First-principles data

When Cu4ZnFeGe2S8 (Amm2) is calculated with DFT-r2SCAN, the n(Cu 3d) per atom summed over filled states is 9.7, the barycentre of the filled part of the Cu 3d band referenced to the valence band edge E_v is -1.98 eV, the n(Zn 3d) per atom summed over filled states is 10, the barycentre of the filled part of the Zn 3d band referenced to the valence band edge E_v is -7.40 eV, the n(Fe 3d) per atom summed over filled states is 6.4 and the barycentre of the filled part of the Fe 3d band referenced to the valence band edge E_v is -2.99 eV.

When YAgAu (P4/nmm) is calculated with DFT-r2SCAN, the n(Y 4d) per atom summed over filled states is 2.3, the occupied Y 4d band centre relative to E_F is -2.66 eV, the n(Ag 4d) per atom summed over filled states is 9.8, the occupied Ag 4d band centre relative to E_F is -5.12 eV, the n(Au 5d) per atom summed over filled states is 9.6 and the occupied Au 5d band centre relative to E_F is -4.94 eV.

We ran DFT-r2SCAN on La2MoC2 (P4_2/mnm) and found that its n(La 5d) per atom summed over filled states is 2.2, its n(La 4f) per atom summed over filled states is 0.2, its occupied La 4f band centre relative to E_F is -1.85 eV, its n(Mo 4d) per atom summed over filled states is 4.9, its occupied Mo 4d band centre relative to E_F is -2.96 eV and its n(C 2p) per atom summed over filled states is 3.1.

We ran DFT-r2SCAN on SrRh4Zn8 (I4/mmm) and found that its n(Rh 4d) per atom summed over filled states is 8.8, its occupied Rh 4d band centre relative to E_F is -2.28 eV, its n(Zn 3d) per atom summed over filled states is 10 and its occupied Zn 3d band centre relative to E_F is -7.35 eV.

When Cs2PdBrCl3 (Amm2) is calculated with r2SCAN+rVV10, the n(Cs 5p) per atom summed over filled states is 6.0, the barycentre of the filled part of the Cs 5p band referenced to the valence band edge E_v is -6.72 eV, the n(Pd 4d) per atom summed over filled states is 8.8, the barycentre of the filled part of the Pd 4d band referenced to the valence band edge E_v is -1.38 eV, the n(Br 4p) per atom summed over filled states is 5.5 and the barycentre of the filled part of the Br 4p band referenced to the valence band edge E_v is -1.56 eV.

We ran DFT-r2SCAN on ZnAlSn (P4/nmm) and found that its n(Sn 5p) per atom summed over filled states is 2.7 and its occupied Sn 5p band centre relative to E_F is -3.42 eV.

When BaSrCdAs2 (Cmc21) is calculated with r2SCAN+rVV10, the n(As 4p) per atom summed over filled states is 4.8 and the barycentre of the filled part of the As 4p band referenced to the valence band edge E_v is -1.53 eV.

When Li2MnTiSe4 (P2/m) is calculated with DFT-r2SCAN, the n(Mn 3d) per atom summed over filled states is 5.3, the occupied Mn 3d band centre relative to E_F is -3.26 eV, the n(Ti 3d) per atom summed over filled states is 2.6, the occupied Ti 3d band centre relative to E_F is -3.01 eV, the n(Se 4p) per atom summed over filled states is 4.9 and the occupied Se 4p band centre relative to E_F is -3.15 eV.

We ran r2SCAN+U on NH4NaMnP2O7·3H2O (Cc) and found that its n(N 2p) per atom summed over filled states is 4.2, its barycentre of the filled part of the N 2p band referenced to the valence band edge E_v is -8.51 eV, its n(H 1s) per atom summed over filled states is 0.4 and its barycentre of the filled part of the H 1s band referenced to the valence band edge E_v is -8.31 eV.

We ran DFT-r2SCAN on Ca2Ir3Al (R-3m) and found that its n(Ir 5d) per atom summed over filled states is 8.3, its occupied Ir 5d band centre relative to E_F is -2.43 eV, its n(Al 3p) per atom summed over filled states is 2.4 and its occupied Al 3p band centre relative to E_F is -3.39 eV.

When LaAgZn2Al (Imm2) is calculated with DFT-r2SCAN, the n(Zn 3d) per atom summed over filled states is 10, the occupied Zn 3d band centre relative to E_F is -7.31 eV, the n(Al 3p) per atom summed over filled states is 2.9 and the occupied Al 3p band centre relative to E_F is -2.15 eV.

When KSmPdO3 (C2/m) is calculated with DFT-r2SCAN, the n(O 2p) per atom summed over filled states is 5.0 and the barycentre of the filled part of the O 2p band referenced to the valence band edge E_v is -2.88 eV.

When LiTl2CoF6 (Immm) is calculated with r2SCAN+U, the n(Tl 6s) per atom summed over filled states is 1.9, the barycentre of the filled part of the Tl 6s band referenced to the valence band edge E_v is -1.85 eV, the n(Tl 6p) per atom summed over filled states is 0.5, the barycentre of the filled part of the Tl 6p band referenced to the valence band edge E_v is -3.60 eV, the n(Co 3d) per atom summed over filled states is 6.6 and the barycentre of the filled part of the Co 3d band referenced to the valence band edge E_v is -5.55 eV.

When Zr5Ru4In (P4/mmm) is calculated with DFT-r2SCAN, the n(Zr 4d) per atom summed over filled states is 2.9, the occupied Zr 4d band centre relative to E_F is -2.72 eV, the n(Ru 4d) per atom summed over filled states is 7.4, the occupied Ru 4d band centre relative to E_F is -2.82 eV, the n(In 5s) per atom summed over filled states is 1.1 and the occupied In 5s band centre relative to E_F is -6.28 eV.

When Sc8Ag2Sn (C2/m) is calculated with DFT-r2SCAN, the n(Sc 3d) per atom summed over filled states is 1.9, the occupied Sc 3d band centre relative to E_F is -1.07 eV, the n(Ag 4d) per atom summed over filled states is 9.7, the occupied Ag 4d band centre relative to E_F is -5.40 eV, the n(Sn 5s) per atom summed over filled states is 1.5 and the occupied Sn 5s band centre relative to E_F is -7.71 eV.

When ordered BaIn1.5Ga2.5 (P-4m2) is calculated with DFT-r2SCAN, the n(Ga 4s) per atom summed over filled states is 1.2, the occupied Ga 4s band centre relative to E_F is -6.23 eV, the n(Ga 4p) per atom summed over filled states is 2.2 and the occupied Ga 4p band centre relative to E_F is -3.11 eV.